Computed values

According to LDA, the (100) facet of orthorhombic ordered LiBiSe1.5S0.5 (Imm2) (11.2 Å thick film) has a surface IP of 5.02 eV.
At the HSE06@PBE level, the (010) facet of demicheleite-(I) (BiSI) (6.2 Å thick film) shows a surface IP of 6.02 eV. When BiSI (Pnma) is measured, the surface ionisation energy is 6.1 eV (approximate, BiOI contamination on sample surface).
At the HSE06 level, the (11-20) facet of rhombohedral ordered ZnSe0.5Te0.5 (R3m) (6.2 Å thick film) shows a surface IP of 5.98 eV.
At the rev-vdW-DF2 level, an atomically thin sheet of orthorhombic PbSnO2 (Pmma) (layer count 2) shows a surface IP of 4.45 eV.
According to LDA, the (11-20) facet of rhombohedral InAlCTe (R3m) (5.8 Å thick film) has a surface IP of 4.71 eV.
According to PBEsol, a sheet of Ga6TeSe5 (remark: doubtful) has an IP of 5.69 eV.
According to r2SCAN+D3(BJ)-ATM, the (10-10) surface of Al6As5P (P31m) (6.0 Å film) has a surface IP of 5.78 eV.
According to PBE, the (11-20) facet of trigonal ordered AlAs0.5P0.5 (P3m1) (11.9 Å thick film) has a surface IP of 5.48 eV.
According to r2SCAN, the (10-10) facet of trigonal Rb2LiRhCl6 (P-3m1) (17.9 Å thick film) has a surface IP of 5.56 eV.
At the revTPSS level, the (11-20) facet of trigonal InGaAlAs3 (P3m1) (6.2 Å thick film) shows a surface IP of 5.13 eV.
At the PBEsol level, the (11-20) facet of trigonal Si2CGe (P3m1) (6.8 Å thick film) shows a surface IP of 4.48 eV.
At the optB86b-vdW level, a sheet of PtSSe (C2/m) (2 layers) shows a surface IP of 5.43 eV.
According to TPSS, a (100) surface slab of ZrO2 (~10 Å thick) has an IP of 7.29 eV.
At the LDA level, the (11-20) facet of greenockite (CdS) (6.3 Å thick film) shows a surface IP of 6.29 eV. Experimentally, CdS (P63mc) has a surface ionisation energy of 7.21 eV.
At the PBEsol level, the (11-20) surface of In5P3As2 (R3m) (8.4 Å film) shows a surface IP of 5.10 eV.
According to PBEsol, the (001) facet of rock salt LiCl (Fm-3m) (5.1 Å thick film) has a surface IP of 7.13 eV.
At the TPSS level, an atomically thin sheet of GeSb2Te4 (remark: doubtful) shows an IP of 4.53 eV.
According to PBE, an atomically thin sheet of ordered MoTe1.75Se0.25 (remark: doubtful) has an IP of 4.98 eV.
According to LDA, an atomically thin sheet of GeScSbSe4 (2L, parallel orientation, Se eclipsing Se) has an IP of 5.17 eV.
At the PBE0@PBE level, the (11-20) facet of hexagonal ordered Sn0.5Si0.5C (P63mc) (6.7 Å thick film) shows a surface IP of 5.75 eV.
At the r2SCAN level, an atomically thin sheet of AsSbBr3I3 (remark: doubtful) shows an IP of 6.93 eV.
According to HSE06@PBE, the (110) surface of stishovite (SiO2) (P42/mnm) (12.0 Å film) has a surface IP of 9.37 eV. Experiment gives SiO2 (amorphous) a surface ionisation energy of 9.4 eV.
At the PBE level, the (100) facet of orthorhombic MgCoO2 (Pmn21) (8.2 Å thick film) (remark: not the ground state) shows a surface IP of 3.74 eV.
According to revPBE, the (11-20) surface of MgHgS2 (R3m) (4.1 Å film) has a surface IP of 6.05 eV.
According to PBE, an atomically thin sheet of GeBi2STe3 (remark: doubtful) has an IP of 5.40 eV.
According to r2SCAN, an atomically thin sheet of PbSO3 has an IP of 5.89 eV.
At the PBE level, the (110) facet of tetragonal YScInN3 (I4mm) (7.1 Å thick film) shows a surface IP of 3.72 eV.
According to LDA, the (10-10) facet of wurtzite CdTe (P63mc) (8.1 Å thick film) has a surface IP of 5.55 eV. In the lab, CdTe (F-43m) shows a surface ionisation energy of 5.78 eV.
At the PBE0@PBE level, an atomically thin sheet of orthorhombic ordered Sn0.5Ge0.5Se (Pmc21) (layer count 2) (remark: doubtful) shows a surface IP of 4.56 eV.
According to RPBE, the (111) facet of diamond cubic Si (18.9 Å layer with hydrogen surface passivation) has a surface IP of 4.73 eV.
According to PBE, the (10-10) surface of 6H-ZnS (P63mc) (7.8 Å film) has a surface IP of 5.12 eV. Measurements on ZnS (phase not stated) find a surface ionisation energy of 7.5 eV.
At the LDA level, a sheet of Ga2SeS (remark: doubtful) shows an IP of 6.28 eV.